Computed values

| formula | space group | method | result | experiment |
|---|---|---|---|---|
| HgGa$_{4}$P$_{4}$Se | R3m | r2SCAN | density 5.23 g/cm³; energy above competing phases 29 meV/atom; cohesive energy 3.23 eV/atom | - |
| rubidium yttrium mercury sulfide (RbYHgS$_{3}$) | P2$_{1}$/m | r2SCAN+rVV10 | density 4.68 g/cm³; cohesive energy 3.99 eV/atom | - |
| KNi2AlO6 | Cm | r2SCAN+rVV10 | density 3.64 g/cm³; energy above competing phases -20 meV/atom; cohesive energy 4.94 eV/atom | - |
| BeGeN2 | I-42d | PBE | density 4.84 g/cm³; energy above competing phases 3 meV/atom; cohesive energy 5.10 eV/atom | - |
| KTeO2F | P1 | r2SCAN | density 3.86 g/cm³; energy above competing phases 113 meV/atom; cohesive energy 3.65 eV/atom | - |
| calcium thorium iodide (CaTh$_{2}$I$_{6}$) | C2/m | r2SCAN+rVV10 | density 6.04 g/cm³; energy above competing phases 27 meV/atom; cohesive energy 4.00 eV/atom | - |
| cesium europium fluoride (Cs$_{2}$EuF$_{6}$) | I4/mmm | r2SCAN | density 4.37 g/cm³; cohesive energy 4.06 eV/atom | - |
| KAlSiS4 | I-4 | r2SCAN | density 2.01 g/cm³; energy above competing phases -30 meV/atom; cohesive energy 4.22 eV/atom | - |
| silver aluminum telluride | P$\bar{4}$m2 | r2SCAN+rVV10 | density 5.35 g/cm³; energy above competing phases 30 meV/atom; cohesive energy 3.33 eV/atom | - |
| zinc tetracyanoplatinate | P4$_{2}$/mcm | r2SCAN | density 3.13 g/cm³; energy above competing phases 225 meV/atom; cohesive energy 5.58 eV/atom | - |
| intermetallic LiGaSn | P6$_{3}$mc | r2SCAN | density 5.18 g/cm³; cohesive energy 2.84 eV/atom; states at Fermi level 0.093 per eV per atom | - |
| intermetallic Mg$_{2}$Zn$_{3}$Al | P6$_{3}$/mmc | r2SCAN | density 4.53 g/cm³; energy above competing phases 5 meV/atom; cohesive energy 2.03 eV/atom; states at Fermi level 0.25 per eV per atom | - |
| zinc beryllium selenide (ZnBe$_{4}$Se$_{5}$) | I$\bar{4}$m2 | r2SCAN | density 4.52 g/cm³; energy above competing phases 17 meV/atom; cohesive energy 3.83 eV/atom | - |
| potassium telluride (K$_{3}$Te$_{7}$) | Cmmm | r2SCAN | density 4.25 g/cm³; cohesive energy 2.44 eV/atom; states at Fermi level 0.431 per eV per atom | - |
| barium actinium hydride (BaAcH$_{3}$) | P3m1 | r2SCAN | density 5.91 g/cm³; energy above competing phases 107 meV/atom; cohesive energy 3.01 eV/atom; states at Fermi level 0.28 per eV per atom | - |
| rutile iron dioxide | - | r2SCAN | density 4.89 g/cm³ | - |
| FeSb | P63/mmc | PBE | density 8.32 g/cm³; energy above competing phases 24 meV/atom; cohesive energy 3.79 eV/atom; states at Fermi level 0.72 per eV per atom | density 8.05 g/cm³ (hexagonal, X-ray diffraction) |
| lithium molybdate | P2$_{1}$/c | PBEsol | density 3.12 g/cm³ | Li2MoO4 (R-3): density 3.03 g/cm³ (single crystal) |
| intermetallic ThMgCd$_{2}$ | Fm$\bar{3}$m | r2SCAN | density 8.02 g/cm³; energy above competing phases 19 meV/atom; cohesive energy 2.60 eV/atom; states at Fermi level 0.36 per eV per atom | - |
| lithium germanide (Li$_{2}$Ge) | P6/mmm | r2SCAN | density 3.24 g/cm³; energy above competing phases 34 meV/atom; cohesive energy 2.69 eV/atom; states at Fermi level 0.18 per eV per atom | - |
| rhombohedral zinc indium sulfide | R3m | r2SCAN+rVV10 | density 4.47 g/cm³; cohesive energy 3.50 eV/atom | density 4.38 g/cm³ ((III)a layered polytype) |
| intermetallic ScNbAl$_{4}$ | F$\bar{4}$3m | r2SCAN | density 4.07 g/cm³; energy above competing phases 25 meV/atom; cohesive energy 4.61 eV/atom; states at Fermi level 0.06 per eV per atom | - |
| rubidium molybdenum chloride (RbMoCl$_{6}$) | Cm | r2SCAN+U | density 2.63 g/cm³; energy above competing phases 14 meV/atom | - |
| radium barium iodide (Ra$_{2}$BaI$_{6}$) | P$\bar{3}$m1 | r2SCAN+rVV10 | density 5.12 g/cm³; energy above competing phases 34 meV/atom; cohesive energy 3.63 eV/atom | - |